Q: What does LDA give for PbPt5Ge in P4/mmm?
A: The DOS within ~0.2 eV of EF is 0.142 states/eV per atom, the polycrystalline shear modulus in the Voigt-Reuss-Hill approximation is 66.79 GPa, the E_Hill is 182.1 GPa, the single-crystal elastic constant C11 is 292.2 GPa, the single-crystal elastic constant C12 is 207.2 GPa and the single-crystal elastic constant C13 is 176.1 GPa.

Task: estimate the GGA-PBEsol result for Al4NiPt2Rh in Cmmm.
Answer: DOS within ~0.2 eV of EF 0.388 states/eV per atom

Q: What does r²SCAN give for AlNiAgHf in P63mc?
A: The DOS within ~0.2 eV of EF is 0.556 states/eV per atom.

Task: estimate the r²SCAN result for RhSr2CdO5 in Immm.
Answer: DOS within ~0.2 eV of EF 0.284 states/eV per atom

Q: What does r²SCAN give for In3Pd2 in P-3m1 (under biaxial strain of -1.6% in the (0001) plane)?
A: The DOS within ~0.2 eV of EF is 0.263 states/eV per atom.

Task: estimate the LDA result for C54 TiGe2 in Fddd (+1% biaxial strain in the (100) plane).
Answer: DOS within ~0.2 eV of EF 0.366 states/eV per atom, energy difference ΔE with respect to the unstrained lattice 2.996 meV/atom and average in-plane normal stress (+ tensile, − compressive) 3.064 GPa

Q: What does HSE06 give for ScZn3S4 in Cmmm?
A: The DOS within ~0.2 eV of EF is 0.261 states/eV per atom.

Q: What does PBEsol+SOC give for Mg2TaTi in P4/mmm (using the TiTaIn2 cell parameters)?
A: The DOS within ~0.2 eV of EF is 0.925 states/eV per atom, the largest atomic spin magnetic moment is 0.665 μB and the maximum absolute local orbital moment is 0.013 μB.

Q: What does BEEF-vdW give for CoFeMn2 in Amm2 (under biaxial strain of -0.5% in the (001) plane)?
A: The DOS within ~0.2 eV of EF is 1.323 states/eV per atom.

Task: estimate the TM result for WMnAl in I4mm.
Answer: DOS within ~0.2 eV of EF 0.448 states/eV per atom and average Fermi velocity 3.341 10⁵ m/s

Q: What does GGA-PBEsol give for NiYGe in P63/mmc?
A: The DOS within ~0.2 eV of EF is 0.737 states/eV per atom, the polycrystalline shear modulus in the Voigt-Reuss-Hill approximation is 52.51 GPa, the E_Hill is 135.4 GPa, the single-crystal elastic constant C11 is 214.8 GPa, the single-crystal elastic constant C12 is 95.18 GPa and the single-crystal elastic constant C13 is 81.86 GPa.

Q: What does r²SCAN give for Ta3B2 in P4/mbm (-4.5% biaxial strain in the (110) plane)?
A: The DOS within ~0.2 eV of EF is 0.256 states/eV per atom, the energy difference ΔE with respect to the unstrained lattice is 97.01 meV/atom and the average in-plane normal stress (+ tensile, − compressive) is -29.19 GPa.